antifluorite lithium telluride; optB88-vdW; theoretical E_gap: 2.6 eV
LaC8 (P6/mmm), (10-11) surface, 6.3 Å film; HISS+SOC; theoretical E_gap: 0.0 eV
farringtonite Mg3(PO4)2 (P21/c); DFT-HSE06; theoretical E_gap: 7.1 eV
Ta2V6Ru16ZnGe7 (Fm-3m); DFT-r2SCAN; theoretical E_gap: 0.0 eV
Sc4AsSb2Bi (P2/m), -1.2% biaxial strain in the (001) plane; DFT-PBEsol; theoretical E_gap: 0.0 eV
Sr2RhAuC (P4/mmm); DFT-r2SCAN; theoretical E_gap: 0.0 eV
Ni2Ge (dinickel germanide) (P63/mmc), -1% biaxial strain in the (11-20) plane; DFT-HSE06; theoretical E_gap: 0.0 eV
Au2CuAl (P4/mmm), on the lattice of Pt2CuAl; DFT-HSE06; theoretical E_gap: 0.0 eV
Ti6FeZn2 (P-62m); DFT-r2SCAN; theoretical E_gap: 0.0 eV
Rb3Na2I3Cl2 (I4/mmm); DFT-HSE06; theoretical E_gap: 4.7 eV
Ba8IrIn2 (C2/m); DFT-r2SCAN; theoretical E_gap: 0.0 eV
TiTcIrSn (F-43m); DFT-HSE06; theoretical E_gap: 0.8 eV
BaPb3O4 (I4mm), +0.75% uniaxial strain along [100]; DFT-HSE06; theoretical E_gap: 2.8 eV
La2Co4SbAs3 (Amm2); WC; theoretical E_gap: 0.0 eV
MgCd3SSe3 (P3m1), -1.5% biaxial strain in the (0001) plane; DFT-HSE06; theoretical E_gap: 2.0 eV
CsKThBr6 (P-31c); DFT-HSE06; theoretical E_gap: 5.8 eV
MnPt3O6 (Cmmm); r2SCAN+U; theoretical E_gap: 0.5 eV
BaLaPt4Ge4 (Pm); DFT-r2SCAN; theoretical E_gap: 0.0 eV
Nb3RuMo4 (P4/mmm); DFT-HSE06; theoretical E_gap: 0.0 eV
Nb3CoNi2Si3 (P3m1), +0.5% biaxial strain in the (0001) plane; LAK; theoretical E_gap: 0.0 eV
K3Sr2TaO6 (C2/m); DFT-HSE06; theoretical E_gap: 5.2 eV
PtIn6 (P4/mmm); DFT-PBEsol; theoretical E_gap: 0.0 eV
Sr2La2CuTi3O12 (P4/mmm); r2SCAN+U; theoretical E_gap: 0.7 eV
In4Se3 (tetraindium triselenide) (Pnnm); r2SCAN+D3; theoretical E_gap: 0.4 eV; vs expt.: band gap 0.65 eV